{"compound": "BaP2S6", "space_group": "C2/c, #15", "method": "r2SCAN+rVV10", "calculated direct gap E_g^dir [eV]": 2.61}
{"compound": "InAlO3", "space_group": "P63/mmc, #194", "method": "DFT-HSE06", "calculated direct gap E_g^dir [eV]": 4.39}
{"compound": "KFeHBP2O9", "space_group": "P-1, #2", "method": "r2SCAN+U", "calculated direct gap E_g^dir [eV]": 3.03}
{"compound": "MgV3(P2O7)2", "space_group": "P21/c, #14", "method": "DFT-HSE06", "calculated direct gap E_g^dir [eV]": 3.62}